Calculated properties

| Formula | Space group | System | Theory | Remark | Result |
|---|---|---|---|---|---|
| RbKSnSeS2 | P-1, No. 2 | - | r2SCAN+rVV10 | - | electrons per atom (filled shells, Sn 5p) 2.0; electrons per atom (filled shells, Se 4p) 4.9; band centre from the valence band top (filled shells, Se 4p) -0.87 eV; electrons per atom (filled shells, S 3p) 4.9; band centre from the valence band top (filled shells, S 3p) -1.59 eV |
| Ce4U2O11 | C2 | - | HSE06 | - | sizes of the largest moments within atomic spheres (U) 1.64 μB; sizes of the largest moments within atomic spheres (Ce) 0.64 μB |
| BaAuInGe2 | I4mm | - | PBEsol | without LO-TO splitting | top optical phonon 173 cm⁻¹ |
| Ti5MnGa2 intermetallic | I4/mmm, No. 139 | - | r2SCAN | - | computed band gap 0.0 eV |
| Ca4Ta6O19 | I23 | - | r2SCAN | signs depend on the cell's orientation | ions' part of the Pockels coefficient (r41) 2.06 pm/V |
| PtTeCl | P42/mmc, No. 131 | - | r2SCAN+rVV10 | - | unscreened plasma energy of free electrons 4.86 eV; least unscreened plasma energy over polarisations 1.54 eV; lowest plasmon 6.22 eV; sunlight absorbed by an opaque piece 52 %; width of hyperbolic range 2.00 eV |
| 4H-silicon carbide | P63mc, No. 186 | iron interstitial | DD-RSH-CAM | further charges may be stable | transition level above valence band (+1/-1) 3.18 eV; transition level below conduction band (+1/-1) 0.18 eV |
| GaSi3 on amorphous ZrO2 | - | - | r2SCAN | a learned potential made the glass; this method failed a lab check: effective work function on HfO₂ | effective work function 3.79 eV |
| La12SnGe4S28 | P1, No. 1 | - | r2SCAN | - | mean electron mass 3.30 electron masses |
| kotoite-type magnesium orthoborate | - | - | r2SCAN | - | bulk modulus 136 GPa |
| LaYbH2O4 | Pm, No. 6 | - | HSE06 | - | onset of strong absorption (10 per μm) 6.589 eV; reflectance at 589 nm 8.521 %; refractive index at 589 nm 1.825; extinction coefficient at 589 nm 0.000; refractive index at 193 nm 2.244; extinction coefficient at 193 nm 0.091 |
| Fm-3m SrTe(100) on Pbam Ca2SnO4(010) | - | - | r2SCAN+rVV10 | - | work of separation 0.929 J/m²; shortest distance across 2.38 Å; interface dipole -0.791 eV |
| glassy (HfO2)0.907(La2O3)0.093 | - | - | r2SCAN with HSE06's shift | a learned potential made the glass | computed Tauc gap 5.50 eV; refractive index at 633 nm 2.087 |
| BaPu2O4 | Fd-3m | - | r2SCAN+U | - | electrons per atom (filled shells, O 2p) 4.9; band centre from the valence band top (filled shells, O 2p) -4.32 eV |
| GeAsP | P21, No. 4 | - | r2SCAN and r2SCAN+rVV10 | - | electronic permittivity 12.1; ionic permittivity 0.71; refractive index 3.48; birefringence 0.241; reflectance below the gap 0.306; electronic polarisability 12.7 Å³ per formula unit |
| Ca2GaGeP | P21/m, No. 11 | p-type conduction | r2SCAN with spin–orbit coupling | The undoped crystal's own electrons and holes change the coefficient by 10 μV/K or more up to 10¹⁹ per cm³ at 300 K, up to 10¹⁹ at 600 K and up to 10²⁰ at 900 K, and the second set's often at heavier doping and lower temperature too. Those values hang on the gap, and on giving electrons and holes the same relaxation time. r2SCAN usually makes a gap too narrow. HSE06 gives these bands a gap of 0.34 eV | Seebeck coefficient at 300 K (doping 1e+18 per cm³) 76 μV/K; Seebeck coefficient at 300 K (doping 1e+19 per cm³) 151 μV/K; Seebeck coefficient at 300 K (doping 1e+20 per cm³) 54 μV/K |
| GaSiTe3 | P-31m, No. 162 | n-type carriers | r2SCAN with spin–orbit coupling | The undoped crystal's own electrons and holes change the coefficient by 10 μV/K or more up to 10¹⁸ per cm³ at 300 K, up to 10¹⁹ at 600 K and up to 10²⁰ at 900 K, and the second set's often at heavier doping and lower temperature too. Those values hang on the gap, and on giving electrons and holes the same relaxation time. r2SCAN usually makes a gap too narrow. HSE06 gives these bands a gap of 0.42 eV | Seebeck coefficient at 600 K (doping 1e+18 per cm³) -68 μV/K; Seebeck coefficient at 600 K (doping 1e+19 per cm³) -178 μV/K; Seebeck coefficient at 600 K (doping 1e+20 per cm³) -186 μV/K; Seebeck coefficient at 600 K (doping 1e+21 per cm³) -56 μV/K |
| ordered In0.6Ga0.4Sb | P4/mmm, No. 123 | - | SCAN+rVV10 | doubtful: it includes the strain energy of another functional's geometry | energy of formation 0.1 eV per atom |
| NbWTe4 | Cm | - | r2SCAN+rVV10 | - | reflectance (450 nm) 41 %; reflectance (550 nm) 37 %; reflectance (633 nm) 37 %; reflectance (650 nm) 37 % |
| ordered ZnSe0.75S0.25 | R3m, No. 160 | T = 300 K | r2SCAN | - | cubic forces at classical thermal displacements percent of harmonic 21; four phonon percent of heat carrying phonons scattering 15; tunnelling percent of conductivity 2 |
| C8H12I2Se | C2/c, No. 15 | - | r2SCAN+rVV10 | - | mean Bader charge (C) -0.05 e; mean Bader charge (H) 0.04 e; mean Bader charge (Se) 0.12 e; mean Bader charge (I) -0.08 e |
| Y2Zn2Al intermetallic | Immm, No. 71 | - | r2SCAN | - | volume 21 Å³ per atom |
| YAgOS | Pcca, No. 54 | - | r2SCAN | - | elastic constant (C11) 155 GPa; elastic constant (C12) 50.5 GPa; elastic constant (C13) 53.0 GPa; elastic constant (C22) 125 GPa; elastic constant (C23) 38.1 GPa; elastic constant (C33) 183 GPa |
| MoBe4C3 | P63/mmc | - | r2SCAN | - | density 4.62 g/cm³; energy above competing phases 3 meV/atom; cohesive energy 5.72 eV/atom |